DFT results

Within DFT (r2SCAN), RhPtCa₂O₆ (C2/m) (600 K) is found to have a lattice thermal conductivity κL of an individual 100 nm crystallite along the a axis of 3.4 W/m·K, a b-axis lattice thermal conductivity of a single 100 nm grain of 13 W/m·K and a single-grain lattice thermal conductivity κl (c axis, 100 nm grain) of 5.1 W/m·K.
Within DFT (r2SCAN), Bi₂RuNiZr₂ (I4̄2d) (600 K) is found to have a lattice thermal conductivity κL of an individual 100 nm crystallite along the a axis of 3.5 W/m·K, a b-axis lattice thermal conductivity of a single 100 nm grain of 3.5 W/m·K and a single-grain lattice thermal conductivity κl (c axis, 100 nm grain) of 3.3 W/m·K.
NaY(SO4)2 (P21/m) (at 300 K) was studied in DFT (r2SCAN), where its b-axis lattice thermal conductivity of a single 100 nm grain equals 2.0 W/m·K and its single-grain lattice thermal conductivity κl (c axis, 100 nm grain) equals 0.89 W/m·K.
CoLa₃O₆ (Cmc2₁) (300 K) was studied in r²SCAN+U, where its lattice thermal conductivity κL of an individual 100 nm crystallite along the a axis equals 1.8 W/m·K, its b-axis lattice thermal conductivity of a single 100 nm grain equals 1.6 W/m·K and its single-grain lattice thermal conductivity κl (c axis, 100 nm grain) equals 2.5 W/m·K.
Within r²SCAN+U, SrCo3(PO4)3 (Imma) (at 600 K) is found to have a lattice thermal conductivity κL of an individual 100 nm crystallite along the a axis of 1.9 W/m·K, a b-axis lattice thermal conductivity of a single 100 nm grain of 1.6 W/m·K and a single-grain lattice thermal conductivity κl (c axis, 100 nm grain) of 2.2 W/m·K.
Within DFT (r2SCAN), WO₃ (tungstia) (P2₁2₁2₁) (300 K) is found to have a lattice thermal conductivity κL of an individual 100 nm crystallite along the a axis of 6.7 W/m·K, a b-axis lattice thermal conductivity of a single 100 nm grain of 8.1 W/m·K and a single-grain lattice thermal conductivity κl (c axis, 100 nm grain) of 4.4 W/m·K.
Within DFT (r2SCAN), RuCuF₆ (P1̄) (300 K) is found to have a lattice thermal conductivity κL of an individual 100 nm crystallite along the a axis of 4.7 W/m·K, a b-axis lattice thermal conductivity of a single 100 nm grain of 3.5 W/m·K and a single-grain lattice thermal conductivity κl (c axis, 100 nm grain) of 6.4 W/m·K.
Within DFT (r2SCAN), CdRbPO₄ (P2₁/m) (300 K) is found to have a lattice thermal conductivity κL of an individual 100 nm crystallite along the a axis of 1.1 W/m·K, a b-axis lattice thermal conductivity of a single 100 nm grain of 1.3 W/m·K and a single-grain lattice thermal conductivity κl (c axis, 100 nm grain) of 0.81 W/m·K.
Ru2Sb3P (Pm) (at 300 K) was studied in DFT (r2SCAN), where its lattice thermal conductivity κL of an individual 100 nm crystallite along the a axis equals 7.1 W/m·K, its b-axis lattice thermal conductivity of a single 100 nm grain equals 11 W/m·K and its single-grain lattice thermal conductivity κl (c axis, 100 nm grain) equals 7.7 W/m·K.
PdBi₂O₄ (P4/ncc) (600 K) was studied in DFT (r2SCAN), where its lattice thermal conductivity κL of an individual 100 nm crystallite along the a axis equals 1.9 W/m·K, its b-axis lattice thermal conductivity of a single 100 nm grain equals 1.9 W/m·K and its single-grain lattice thermal conductivity κl (c axis, 100 nm grain) equals 2.2 W/m·K.
ordered Sr₀.₅Ca₀.₅AgAs (P3̄m1) (300 K) was studied in DFT (r2SCAN), where its lattice thermal conductivity κL of an individual 100 nm crystallite along the a axis equals 1.4 W/m·K, its b-axis lattice thermal conductivity of a single 100 nm grain equals 1.4 W/m·K and its single-grain lattice thermal conductivity κl (c axis, 100 nm grain) equals 0.87 W/m·K.
Al₄SrS₇ (Pmn2₁) (600 K) was studied in DFT (r2SCAN), where its lattice thermal conductivity κL of an individual 100 nm crystallite along the a axis equals 0.56 W/m·K, its b-axis lattice thermal conductivity of a single 100 nm grain equals 0.75 W/m·K and its single-grain lattice thermal conductivity κl (c axis, 100 nm grain) equals 0.79 W/m·K.